* amorphous Zr2Al2O7, As on Al's site, mean over sites: HSE06 (remark: this method missed its lab check; a learned potential made the glass) unrelaxed charge transition level from E<sub>VBM</sub>, +1 → +2 in the +1 geometry 0.75 eV, vertical transition level (+1 → +2), depth below the conduction band minimum 4.52 eV, unrelaxed charge transition level from E<sub>VBM</sub>, +1 → 0 in the +1 geometry 3.81 eV, vertical transition level (+1 → 0), depth below the conduction band minimum 1.47 eV, unrelaxed charge transition level from E<sub>VBM</sub>, 0 → +1 in the 0 geometry 0.13 eV, vertical transition level (0 → +1), depth below the conduction band minimum 5.14 eV
* O<sub>0.6364</sub>La<sub>0.1818</sub>Si<sub>0.1818</sub> glass, Pt interstitial (Pt<sub>i</sub>), avg. over sites: HSE06 (remark: this method missed its lab check; a learned potential made the glass; only 2 of 6 sites gave a value) unrelaxed charge transition level from E<sub>VBM</sub>, +3 → +4 in the +3 geometry -0.93 eV, vertical transition level (+3 → +4), depth below the conduction band minimum 6.67 eV
* O<sub>0.6667</sub>Si<sub>0.3333</sub> glass, Pd substituting for Si (PdSi), avg. over sites: HSE06 (remark: this method missed its lab check; a learned potential made the glass; HSE06 spreads holes too much in silica) unrelaxed charge transition level from E<sub>VBM</sub>, -1 → -2 in the -1 geometry 6.51 eV, vertical transition level (-1 → -2), depth below the conduction band minimum 0.98 eV, unrelaxed charge transition level from E<sub>VBM</sub>, -2 → -1 in the -2 geometry 3.75 eV, vertical transition level (-2 → -1), depth below the conduction band minimum 3.74 eV
* O<sub>0.6</sub>La<sub>0.2</sub>Al<sub>0.2</sub> glass, O interstitial (O<sub>i</sub>), avg. over sites: HSE06 (remark: this method missed its lab check; a learned potential made the glass; only 1 of 6 sites gave a value) unrelaxed charge transition level from E<sub>VBM</sub>, 0 → +1 in the 0 geometry -0.36 eV, vertical transition level (0 → +1), depth below the conduction band minimum 5.66 eV, unrelaxed charge transition level from E<sub>VBM</sub>, -1 → 0 in the -1 geometry -0.04 eV, vertical transition level (-1 → 0), depth below the conduction band minimum 5.36 eV